DFT results

Crystal & Symmetry & Method & Remark & Result \\
\hline
Sc$_{4}$Mn$_{2}$Fe$_{2}$Si$_{3}$Ge & Pm & HSE12 & another spin order may be lower & net magnetic moment 13.40 μB per formula unit \\
L21 Co$_{2}$VAl & - & r²SCAN+rVV10 & - & net magnetic moment 2.0 μB per formula unit \\
Fe2CoPt3 & Cmmm & PBEsol & - & magnetic moment per formula unit 8.76 μB \\
Ti2Te3 & P-1 & r²SCAN+rVV10 & - & total spin moment per formula unit 0.00 μB \\
rutile HfO2 & P42/mnm & r²SCAN+U & - & magnetic moment 0.00 μB/formula unit \\
RuIn$_{31}$Sb$_{32}$ & P-43m & r²SCAN+rVV10 & - & net moment per formula unit 0.00 μB \\
PbMn2Cl6 & P-31m & TASK & other calculations of this phase find no net moment & magnetic moment 10.00 μB/formula unit \\
Ca$_{20}$PbHgSn$_{6}$As$_{6}$Se$_{18}$ & P-31m & r²SCAN+rVV10 & - & magnetic moment 0.00 μB/formula unit \\
Zn$_{2}$PN$_{3}$ & Cmc2$_{1}$ & r2SCAN & - & magnetic moment 0.00 μB/formula unit \\
NaLaRu$_{2}$O$_{6}$ & Fm-3m & PBEsol & another spin order may be lower & total spin moment 2.91 μB per formula unit \\
Hf2TiSb & P4/mmm & LDA (VWN) & - & total magnetic moment 0.00 μB/formula unit \\
chalcopyrite magnesium silicon diphosphide & - & r²SCANh & - & magnetic moment per formula unit 0.00 μB \\